- LuY3O6 (space group C2): r2SCAN ΔE_hull 2 meV/atom, E_coh per atom 7.24 eV per atom, density ρ 6.09 g cm⁻³
- wurtzite BP (space group P63mc), P vacancy: r²SCAN with HSE06 band edges no. of unpaired electrons for defect charge +1 0.00, no. of unpaired electrons for defect charge -1 0.00, no. of unpaired electrons for defect charge -2 1
- KUO2(CO3) (space group P63/mmc): r²SCAN+U net magnetic moment μ 0.00 μB/atom
- ordered Ga0.2Al0.8Sb (space group Imm2): r2SCAN lattice contribution to the thermal conductivity along a at 300 K (Boltzmann transport, r2SCAN functional) 42.77 W/m-K, lattice contribution to the thermal conductivity along b at 300 K (Boltzmann transport, r2SCAN meta-GGA) 32.91 W/m-K, phonon thermal conductivity along the c axis at 300 K from r2SCAN Boltzmann transport calculations 37.79 W/m-K, κ-weighted median phonon MFP (r2SCAN, BTE, 300 K) 671.6 nm, isotopically pure average lattice thermal conductivity at 300 K (r2SCAN, BTE) 38.67 W/m-K, four-phonon (4ph) share of scattering among the phonons responsible for heat transport at 300 K from the Peierls–Boltzmann equation in r2SCAN 15.6 %
- HfZrO4 (space group P21): r2SCAN mean atomic volume 11.2 Å3/atom
- In5PBi2Sb2 (space group C2/m): PBEsol lowest Γ-point phonon frequency excluding acoustic modes (imaginary reported as negative) 25.41 cm⁻¹
- LuS(100) (Fm-3m) contact to PdSe2(001) (Pbca): r²SCAN+rVV10 with HSE06 band edges (remark: this method failed a lab check: a barrier's change between two metals on one substrate) Schottky barrier Φp 0.399 eV
- TiPt6Cu3 (space group P21/m): r2SCAN mean atomic volume 14.2 Å3/atom
- NaPbCrF6 (space group P-31c): r²SCAN+U net magnetic moment μ 0.33 μB/atom
- Mg2Sc2O5 (space group P-1): r2SCAN formation energy per atom -3.40 eV per atom
- CsAmS2 (space group R-3m): r²SCAN+rVV10 D(EF) 0.58 per eV per atom
- KCrHfS4 (space group P2/m): r2SCAN absolute local spin moment on Cr including SOC 2.78 Bohr magnetons
- TaFe3Ni12 (space group P4/mmm): r2SCAN largest sphere-integrated spin magnetic moment 3.27 Bohr magnetons
- Li2SnO3 (space group Cmmm): r2SCAN (remark: without LO-TO splitting) highest-frequency Γ mode without LO–TO splitting 632 cm⁻¹
- RhZn6 (space group Cmmm): r2SCAN mean atomic volume 14.8 Å3/atom
- PbZnP2O7 (space group P21/c): r2SCAN effective electron mass at 7° to the a direction 0.80 m0, me* at 7° from the ab-plane normal 1.2 m0, electron effective mass along b 1.7 m0
- alpha-aluminum(III) oxide, V_Al–N_O complex: PBE0 (remark: N_O–v_Al(-4) may not be converged; N_O–v_Al can rearrange into a lower defect) (3-/4-) defect level above the top of the valence band 4.73 eV
- RbCN3O6 (space group P21/c): r²SCAN shifted to the HSE06 gap refractive index n (λ → ∞) 1.79, optical permittivity ε_opt 3.21, refractive index at 589 nm 1.88, static electronic birefringence 0.202, birefringence value (Δn) at λ = 589 nm 0.235, Abbe number 11
- CuPSe (space group Pmn21): PBEsol lowest Γ-point phonon frequency excluding acoustic modes (imaginary reported as negative) 84.12 cm⁻¹
- Mg3PoO6 (space group R-3): r²SCAN shifted to the HSE06 gap refractive index n (λ → ∞) 1.93, optical permittivity ε_opt 3.71, refractive index at 589 nm 1.99, static electronic birefringence 0.007, birefringence value (Δn) at λ = 589 nm 0.014, Abbe number 17
- ZrSnS2Se2 (space group C2/m), two-dimensional structure, 2L: r²SCAN+D3(BJ) energy of cleavage 0.31 J/m2
- ordered ZnSiSb0.5As1.5 (space group C2), at 600 kelvin: r2SCAN 50% thermal conductivity accumulation frequency 45 cm⁻¹, 90% thermal conductivity accumulation frequency 100 cm⁻¹
- Sr3Pd2As3 (space group Cmcm): r²SCAN+rVV10 mean interband ε″ (800–2500 nm) 6.1
- LaSbS2F2 (space group Pmn21), +1.5% biaxial strain in the (001) plane: HSE06 calculated bandgap energy 2.49 eV
- Sr3Mg4Ag4 (space group Immm): r2SCAN K0 38 GPa
- Hf2Pd2GaSb (space group I-42d), at 300 kelvin: r2SCAN phonon thermal conductivity 9.8 W/m-K, phonon thermal conductivity of the isotopically pure crystal 9.9 W/m-K, phonon thermal conductivity for a grain size of 100 nm 5.1 W/m-K, lattice thermal diffusivity (D_lat) 5.0 mm²/s, constant-volume heat capacity 1.97 MJ/(m³ K), heat-capacity-weighted relative anharmonic linewidth (% of phonon frequency) 0.58
- dhcp praseodymium: r2SCAN CIE 1976 lightness 84, a* value 0.00, b* (CIELAB color) -1, chroma (C*ab) 1
- Fr3CoH6 (space group Fm-3m): r2SCAN EFG tensor eigenvalue Vzz for Co 0.00 ×10²¹ V/m², EFG tensor eigenvalue Vzz for H 1.07 ×10²¹ V/m², H quadrupolar asymmetry parameter ηQ 0.00, magnitude of e²qQ/h at the H site 0.074 MHz, H NQR frequency ν_NQR (highest line) 0.056 MHz
- hexagonal lanthanum oxysulphide (space group P-3m1), at 600 kelvin: r2SCAN κph ∥ a 5.5 W/m-K, lattice thermal conductivity κl in the b direction 5.5 W/m-K, lattice thermal conductivity along [001] 4.1 W/m-K
- VRh2Ir (space group Ama2): r2SCAN EFG tensor eigenvalue Vzz for V 1.75 ×10²¹ V/m², V quadrupolar asymmetry parameter ηQ 0.88, magnitude of e²qQ/h at the V site 2.20 MHz, V NQR frequency ν_NQR (highest line) 0.433 MHz
- AgGa5Se8 (space group C2): HSE06 calculated Eg^dir 1.24 eV, calculated Eg^SOC 1.20 eV
- CaFeF5 (space group P21/c): r²SCAN+U ΔE_hull 15 meV/atom, density ρ 3.19 g cm⁻³ [measured: density 3.22 g/cm³]